Co3Ca/a-HfO2 stack; r²SCAN with HSE06 band edges (remark: a learned potential made the glass; doubtful); φBp: 4.483 eV